DFT results

K4NiO4 [P42/nmc] was studied in HSE06, where its calculated Eg (direct) equals 2.00 eV.

Bi1 Gd1 O8 V2 [I-4m2, No. 119] was studied in r2SCAN, where its number of 5d electrons per gadolinium atom in filled states equals 1.1, its occupied Gd 5d band centre relative to the VBM equals -2.86 eV, its number of 4f electrons per gadolinium atom in filled states equals 7.1, its occupied Gd 4f band centre relative to the VBM equals -2.42 eV, its number of 6s electrons per bismuth atom in filled states equals 1.8 and its occupied Bi 6s band centre relative to the VBM equals -7.41 eV.

Within r2SCAN+rVV10 with HSE06 band edges, the Na self-interstitial (Na_i) in Br6 Na3 Sm1 [R-3, No. 148] (under the most favorable growth conditions for the defect) (remark: further charges may be stable) is found to have a formation energy (charge +1, Fermi level at VBM) of -3.86 eV and a formation energy (charge 0, Fermi level at VBM) of 0.59 eV.

La1 O4 Ti1 Tl1 [P4/nmm, No. 129] was studied in r2SCAN with spin–orbit coupling, where its valence-band spin splitting Δv equals 0.00 meV, its VB spin-splitting coefficient α equals 0.00 eV Å, its conduction-band spin splitting Δc equals 0.00 meV and its spin-splitting coefficient αCB equals 0.00 eV Å.

Within r2SCAN, Ag1 O6 Pb2 Pu1 [R3, No. 146] is found to have a CBM effective mass of 18.00 mₑ.

Within r2SCAN, Na1 O6 Os1 Sr2 [P2_1/c, No. 14] is found to have an incompressibility of 85 GPa.

Ga4AlInN6 [Cmmm] (+1.6% uniaxial strain along [001], other dimensions held) was studied in GW (G0W0 from r2SCAN), where its calculated energy band gap equals 1.28 eV.

Ni2 Pd5 Pt2 [C2/m, No. 12] was studied in r2SCAN, where its magnitude of the Ni spin magnetic moment with spin-orbit coupling equals 1.14 μ_B, its magnitude of the Pd spin magnetic moment with spin-orbit coupling equals 0.27 μ_B, its magnitude of the Pt spin magnetic moment with spin-orbit coupling equals 0.37 μ_B and its total spin mag. moment incl. SO coupling equals 4.15 μB per formula unit.

Al1 Li1 Sb2 Se2 Sr3 [P2_1/c, No. 14] was studied in DD-r2SCANH with spin-orbit coupling, where its calculated energy band gap equals 1.70 eV.

Within r2SCAN+U+rVV10, Br1 Co1 F2 [C2/m, No. 12] is found to have a cell volume per atom of 16.2 Å3/atom.

In1 Pr2 Pt2 [P4/mbm, No. 127] was studied in r2SCAN, where its unscreened Drude plasma frequency ħω_p equals 4.03 eV, its minimum unscreened plasma energy over polarizations equals 3.85 eV, its energy of the lowest-lying plasmon equals 10.22 eV, its Q_LSP (−ε′/ε″) at 633 nm equals 0.08, its solar energy absorption of an opaque layer equals 41 % and its visible light transmission (VLT) through a 10 nm film equals 30 %.

N on B's site in BN [P63/mmc] (in the growth that favours it most) was studied in r2SCAN+rVV10 with HSE06 band edges (remark: further charges may be stable; The perfect crystal gains by a distortion that a defect or a carrier set off in another calculation, so it is probably unstable at 0 K, and these numbers are for the undistorted form), where its formation energy (charge +2, Fermi level at VBM) equals 4.76 eV, its formation energy (charge +1, Fermi level at VBM) equals 4.56 eV and its formation energy (charge 0, Fermi level at VBM) equals 5.95 eV.

Cu1 Sc5 Se8 [F-43m, No. 216] (at 600 kelvin) was studied in r2SCAN, where its phonon frequency at 50% of cumulative κ_lat (grain size 100 nm) equals 42 1/cm and its phonon frequency at 90% of cumulative κ_lat (grain size 100 nm) equals 110 1/cm.

In the lab, Cr2N (P-31m) shows a = 4.76, c = 4.438 Å (hexagonal). Within vdW-DF3-opt2, Cr2N (dichromium nitride) [P-31m, No. 162] is found to have a lattice parameter a of 4.751 angstrom and a c lattice constant of 4.372 angstrom.

Within r2SCAN, B3 Ba5 F1 O9 [Pnma, No. 62] is found to have an incompressibility of 57 GPa.

Co1 Cu1 In1 Ti1 [F-43m, No. 216] was studied in r2SCAN, where its maximum spin moment within an atomic sphere equals 1.56 μ_B.

Within r2SCAN and HSE06, α-europium(II) metaborate is found to have a highest LO frequency of the IR-active modes of 1591 1/cm.

Cl4 Cs1 F1 [C2/m, No. 12] was studied in r2SCAN+rVV10, where its zz component of the Cs electric-field-gradient tensor in its principal axis system equals -13.3 ×10²¹ V/m², its Cs quadrupolar asymmetry parameter ηQ equals 0.33, its absolute value of the nuclear quadrupole coupling constant of cesium equals 1.10 MHz, its frequency of the uppermost Cs NQR line equals 0.234 MHz, its zz component of the F electric-field-gradient tensor in its principal axis system equals 16.1 ×10²¹ V/m² and its F quadrupolar asymmetry parameter ηQ equals 0.03.

Within HISS, Fe3 Mo1 Si2 [P4/mmm, No. 123] (+1.6% uniaxial strain parallel to [001]) is found to have a lowest zone-center optical phonon frequency (negative if imaginary) of 146.0 1/cm.

Within r2SCAN, LaScTeO6 [P-31c] is found to have an energy above the ground-state hull of 7 meV atom⁻¹, a cohesive energy (E_coh) of 5.74 eV atom⁻¹, a crystallographic density Dx of 5.33 g cm⁻³ and a spin-orbit-corrected formation energy per atom of -2.704 eV atom⁻¹.

Within r2SCAN, AcPdH3 [Pm-3m] is found to have a magnetization M of 0.00 μB per atom.

Within r2SCAN, a neutral missing Si atom (v_Si) in Ir2 Si1 [Pnma, No. 62] (Si-rich) is found to have an energy of formation with atoms fixed at their unrelaxed positions of 3.18 eV and a total magnetic moment change ΔM of 0.0 μ_B.

Within PBEsol, V4NiB4 [Immm] is found to have a ΔHf of -0.76 eV atom⁻¹.

Within r2SCAN+U, Hg1 Mn1 O6 Te1 [P312, No. 149] is found to have a max. atomic moment of 2.63 μ_B, a saturation magnetic polarisation Js of 0.32 T and an energy gain of the FM state over the most stable alternative spin configuration of 1 meV per magnetic atom.

Rb8ZrMo6O24 [C2/m] was studied in r2SCAN, where its elastic stiffness constant C46 equals 1.3 GPa.

Within r2SCAN+rVV10 with HSE06 band edges, H in an interstitial position (H_i) in P2 Sr2 Zn1 [Cmc2_1, No. 36] (under the most favorable growth conditions for the defect) is found to have a formation energy (EF = Eg/2) of 1.22 eV.

Within r2SCAN, SrCo2Si2 [Fddd] is found to have an incompressibility of 101 GPa.

Within r2SCAN, Ca1 Cu2 Sb2 [P4/nmm, No. 129] is found to have a partial DOS of Ca 3d states at EF per eV and Ca atom of 0.14, a partial DOS of Cu 3d states at EF per eV and Cu atom of 0.11, a partial DOS of Sb 5s states at EF per eV and Sb atom of 0.034 and a partial DOS of Sb 5p states at EF per eV and Sb atom of 0.37.

Within r2SCAN, a (100)-oriented surface of Ca1 N1 Ni1 Si1 [P4/nmm, No. 129] (Ca1 N1 Ni1 Si1 termination above Ca1 N1 Ni1 Si1) is found to have a surface energy γ of 1.55 J/m².

C15H7BBr4F2N2 [C2/c] was studied in r2SCAN+rVV10, where its average net Bader charge per C atom equals 0.11 e, its average net Bader charge per H atom equals 0.08 e, its average net Bader charge per B atom equals 2.43 e, its average net Bader charge per N atom equals -1.50 e, its average net Bader charge per Br atom equals 0.00 e and its average net Bader charge per F atom equals -0.86 e.

Within r2SCAN, Mo3 V1 Zr2 [R-3m, No. 166] is found to have an absolute value of the nuclear quadrupole coupling constant of vanadium of 2.15 MHz, a frequency of the uppermost V NQR line of 0.460 MHz, a zz component of the Mo electric-field-gradient tensor in its principal axis system of 2.73 ×10²¹ V/m², a Mo quadrupolar asymmetry parameter ηQ of 0.02, an absolute value of the nuclear quadrupole coupling constant of molybdenum of 1.45 MHz and a frequency of the uppermost Mo NQR line of 0.435 MHz.

I10 Ru1 Y6 [P-1, No. 2] was studied in r2SCAN+rVV10 shifted to the HSE06 gap, where its calculated absorption threshold measured from the band-gap energy equals 0.06 eV, its photon energy at which the direct absorption coefficient reaches 10 μm⁻¹ equals 0.90 eV, its direct absorption coefficient at 589 nm equals 8.9 per μm and its limiting efficiency of a 0.5-micrometre-thick solar cell based on the direct absorption spectrum equals 17.0 %.